Simulation summary

Calculations on Ir3 Ni1 in Pmmm with r2SCAN yield a maximum spin moment within an atomic sphere of 0.42 μB.
Calculations on Ag2 Al4 Ni1(100) in I4mm (film thickness 4.3 Å) with r2SCAN yield a work function of 4.3 eV.
With vdW-DF-C09, we obtain for Cl2 F1 Rb1 in P4/mmm ([100] axis strained uniaxially by -0.5%) a softest optical mode frequency at q = 0 (negative if unstable) of 52.91 cm^-1.
With MACE-MPA-0 (machine-learned potential), we obtain for Fe2 Mg1 Nb1 in Fm$\bar{3}$m a formation energy from the elements of 0.1 eV per atom.
With r2SCAN, we obtain for As4 Ca2 Mg1 Pd3 in P$\bar{4}$m2 a ratio of absorption cross-section to particle volume for a small sphere suspended in water at wavelengths of 400 to 700 nm of 22 μm²/μm³ and a ratio of absorption cross-section to particle volume for a small sphere suspended in water at wavelengths of 700 to 1350 nm of 8.8 μm²/μm³.
Calculations on B4 Ni1 O7 in Cmcm with r2SCAN+U yield a stiffness coefficient c$_{44}$ of 166 GPa, a stiffness coefficient c$_{55}$ of 159 GPa and a stiffness coefficient c$_{66}$ of 125 GPa.
With PET-OMat-S (machine-learned potential), we obtain for Fe2 O9 Sr3 Ti1 in P4/mmm ([110] axis strained uniaxially by +0.8%) an energy difference ΔE with respect to the unstrained lattice of 0.558 meV per atom and a uniaxial stress (tension positive) of 1.819 GPa.
Calculations on Ag4 Ba1 Mg4 in I4/m with r2SCAN yield a resistivity × MFP, worst axis of 18.8 ×10⁻¹⁶ Ω m².
With r2SCAN with HSE06 band edges, we obtain for a C-on-O substitution in N1 O1 Se2 Tb3 in C2/m (at the chemical potential limit most favorable to the defect) (remark: further charges may be stable) a formation energy (charge +1, Fermi level at VBM) of 2.05 eV, a formation energy (charge 0, Fermi level at VBM) of 3.17 eV and a formation energy (charge -1, Fermi level at VBM) of 4.64 eV.
Calculations on C$_{16}$H$_{14}$N$_{4}$OS in P$\bar{1}$ with r2SCAN+rVV10 yield an electron effective mass m* of 17.00 m0.
With HSE06, we obtain for the GaAs/Ge(001) heterojunction with Sb replacing an interfacial Ge atom (at a coverage of 1.55 × 10¹⁴ atoms cm⁻²) an impurity energy at the interface relative to the Ge interior of -0.09 eV.
With r2SCAN and r2SCAN+rVV10, we obtain for W3Se2S4 in P-6m2 a largest linear electro-optic coefficient of 0.34 pm/V, a (n³r)_max of 16.4 pm/V and a largest electro-optic n³r normalised to the permittivity along the field of 1.26 pm/V.
With DD-RSH-CAM, we obtain for a Br-on-S substitution in changchengite (BiIrS) (remark: further charges may be stable) a transition level ε(+/0) measured from the VBM of 1.19 eV and a transition level ε(+/0) measured down from the CBM of 0.01 eV.
With r2SCAN, we obtain for a random substitutional alloy of V$_{3}$Si$_{0.5}$Sb$_{0.5}$ in Pm$\bar{3}$n a formation energy from the elements of -0.4 eV per atom.
Calculations on Ce2 In8 Ir1 in P4/mmm with r2SCAN yield an Ir–In nearest-neighbor distance of 2.77 Å, a d$_{NN}$(In–In) of 2.94 Å and a Ce–In nearest-neighbor distance of 3.27 Å.
With r2SCAN shifted to the HSE06 gap, we obtain for O8 Rb1 S2 Sn1 in P$\bar{3}$ a n$_{o}$(589 nm) of 1.72 and a refractive index at 589 nm for light polarized along c of 1.76.